Calculated properties

| crystal | symmetry | theory | remark | result |
|---|---|---|---|---|
| ZrWN | P4/nmm | PET-OMAD-S (machine-learned potential) | - | volume of the unit cell 83.77 Å³; number of formula units Z 2 |
| CaMg3Te4 | R-3m | r2SCAN+rVV10 | - | volume of the unit cell (hexagonal axes, 24 atoms) 658.6 Å³ |
| V$_3$Ru | Pm-3n | PET-OMAD-S (machine-learned potential) | - | volume of the unit cell 104.7 Å³; number of atoms in the cell 8 |
| CuAg$_5$ | Cm | r²SCAN | - | volume of the unit cell (12 atoms) 197.0 Å³ |
| TaNb | Pm-3m | GGA-PBE | - | volume of the unit cell 36.44 Å³; number of atoms in the cell 2 |
| ErMgSn | I4/mmm | r²SCAN | - | volume of the unit cell (12 atoms) 298.7 Å³ |
| Cd$_3$Te$_2$Cl$_2$ | I2$_1$3 | mBEEF | - | volume of the unit cell (28 atoms) 895.5 Å³ |
| PtSSe | P-3m1 | BEEF-vdW | doubtful: it relaxed to a cell whose proportions differ from the given one's by over 8% | volume of the unit cell 278.4 Å³; number of formula units Z 4; volume per atom 23.20 Å³ |
| YOBr | P4/nmm | GGA-PBEsol | - | volume of the unit cell (6 atoms) 122.0 Å³ |
| B1 CrN | - | r²SCAN | not the ground state; doubtful | volume of the unit cell 73.65 Å³; number of atoms in the cell 8 |
| GaAl3As4 | Amm2 | GGA-PBEsol | - | volume of the unit cell 366.1 Å³; number of atoms in the cell 16 |
| Hg$_4$Zr$_{11}$N$_{10}$ | C2/m | r²SCAN | - | volume of the unit cell (50 atoms) 708.5 Å³; volume per atom 14.17 Å³ |
| ScHfO$_3$(OH) | P2$_1$/c | r²SCAN | - | volume of the unit cell 280.0 Å³; number of atoms in the cell 28; volume per atom 10.00 Å³ |
| wurtzite ZnSe | - | r2SCAN+D3(BJ) | - | volume of the unit cell (Z = 2) 88.99 Å³; volume per atom 22.25 Å³ |
| Mn$_2$ZnGa | Fm-3m | PET-OMat-S (machine-learned potential) | - | volume of the unit cell (16 atoms) 213.8 Å³; volume per atom 13.36 Å³ |
| Be2Cd4SeTe5 | Pmm2 | GGA-PBEsol | - | volume of the unit cell 346.3 Å³; number of formula units Z 1 |
| HfRu$_3$N$_4$ | Pm-3m | PET-OMat-S (machine-learned potential) | - | volume of the unit cell (8 atoms) 83.10 Å³ |
| Sc$_2$HfAl$_3$ | Imma | r²SCAN | - | volume of the unit cell (24 atoms) 456.7 Å³; volume per atom 19.03 Å³ |
| SiSe2 | I-42d | PET-MAD-S 1.6 (machine-learned potential) | - | volume of the unit cell (Z = 4) 313.8 Å³ |
| BaTaO3 | Pm-3m | SevenNet-0 (machine-learned potential) | - | volume of the unit cell 70.89 Å³; number of formula units Z 1; volume per atom 14.18 Å³ |
| CuTcO$_4$ | Pbcn | r2SCAN+U+rVV10 | - | volume of the unit cell (Z = 4) 270.0 Å³ |
| HfTiCl$_4$ | P1 | r2SCAN+D4 | - | volume of the unit cell 402.8 Å³; number of formula units Z 3 |
| Y$_2$Sc$_2$GaN$_5$ | Cm | GGA-PBEsol | - | volume of the unit cell (Z = 2) 246.6 Å³ |
| AlGaN$_2$ | Pmc2$_1$ | GGA-PBEsol | - | volume of the unit cell (8 atoms) 87.44 Å³ |
| KAgSeF$_6$ | P312 | r²SCAN | - | volume of the unit cell 160.1 Å³; number of formula units Z 1; volume per atom 17.79 Å³ |
| NbSi$_5$C$_6$ | P3m1 | GFN1-xTB (tight binding) | - | volume of the unit cell 140.5 Å³; number of atoms in the cell 12 |
| Ba$_2$SrY$_2$Cu$_2$PtO$_{10}$ | C2/m | r²SCAN | - | volume of the unit cell 504.4 Å³; number of formula units Z 2; volume per atom 14.01 Å³ |
| Ni$_2$SiGe | Pmc2$_1$ | PET-OMat-S (machine-learned potential) | - | volume of the unit cell 103.1 Å³; number of formula units Z 2; volume per atom 12.89 Å³ |
| Nb$_3$TiC$_2$Sn$_2$ | P3m1 | r2SCAN+SOC | - | volume of the unit cell (Z = 1) 125.4 Å³ |
| LaPt$_4$ZnGa$_2$ | R-3m | r²SCAN | - | volume of the unit cell (hexagonal axes, 24 atoms) 425.9 Å³ |
| In$_7$P$_3$Bi$_2$Sb$_2$ | R3m | GGA-PBEsol | - | volume of the unit cell (hexagonal axes) 1315 Å³; number of atoms in the cell 42 |
| TlZnAsO$_4$ | P2$_1$ | r²SCAN | - | volume of the unit cell (28 atoms) 450.8 Å³ |